Computed values

We ran DFT-r2SCAN on Sc2Pt3In (P-3m1) and found that its wavelength (dip in reflectance) is 460 nm and its reflectance (dip in reflectance) is 28 %.
When Ba2Zr2O5 (P4/mmm) is calculated with DFT-r2SCAN, the wavelength (dip in reflectance) is 520 nm and the reflectance (dip in reflectance) is 10 %.
When Ti (P63/mmc) is calculated with DFT-r2SCAN, the wavelength (dip in reflectance) is 400 nm and the reflectance (dip in reflectance) is 49 %.
When BaNiGe3 (I4mm) is calculated with DFT-r2SCAN, the wavelength (dip in reflectance) is 460 nm and the reflectance (dip in reflectance) is 49 %.
We ran DFT-r2SCAN on RuNiVGe (I-4m2) and found that its wavelength (dip in reflectance) is 690 nm and its reflectance (dip in reflectance) is 54 %.
We ran DFT-r2SCAN on InRu2Sc (P4/mmm) and found that its wavelength (dip in reflectance) is 620 nm and its reflectance (dip in reflectance) is 37 %.
We ran DFT-r2SCAN on Pd2NiSc4 (R-3m) and found that its wavelength (dip in reflectance) is 480 nm and its reflectance (dip in reflectance) is 34 %.
We ran DFT-r2SCAN on Pt6WLi (P4/mmm) and found that its wavelength (dip in reflectance) is 670 nm and its reflectance (dip in reflectance) is 61 %.
When In3Ni2Ti3 (P-62m) is calculated with DFT-r2SCAN, the wavelength (dip in reflectance) is 420 nm and the reflectance (dip in reflectance) is 45 %.
When Ca6As2ON (P4/mmm) is calculated with DFT-r2SCAN, the wavelength (dip in reflectance) is 730 nm and the reflectance (dip in reflectance) is 6 %.
We ran DFT-r2SCAN on GaRhRuTa (I-4m2) and found that its wavelength (dip in reflectance) is 750 nm and its reflectance (dip in reflectance) is 46 %.
We ran DFT-r2SCAN on AlV2Ti (F-43m) and found that its wavelength (dip in reflectance) is 520 nm and its reflectance (dip in reflectance) is 48 %.
We ran DFT-r2SCAN on Al3Ir2Y (P6/mmm) and found that its wavelength (dip in reflectance) is 440 nm and its reflectance (dip in reflectance) is 34 %.
When GaRhMg (I4mm) is calculated with DFT-r2SCAN, the wavelength (dip in reflectance) is 520 nm and the reflectance (dip in reflectance) is 42 %.
When Ag3Zn2Al (Cmmm) is calculated with DFT-r2SCAN, the wavelength (dip in reflectance) is 670 nm and the reflectance (dip in reflectance) is 61 %.
When UNi2In (Fm-3m) is calculated with DFT-r2SCAN, the wavelength (dip in reflectance) is 610 nm and the reflectance (dip in reflectance) is 51 %.